First-principles data

Within DFT-HSE06, Sr3Ru2O7 (space group Ccce) is found to have an electron mass in the lightest direction of 2.5 m_e, an electron mass in the heaviest direction of 6.5 m_e, an electron density of states mass of 2.8 m_e, an effective density of conduction states at 300 K of 1.2e+20 per cm³, a hole mass of 2.7 m_e and a hole mass in the lightest direction of 1.8 m_e.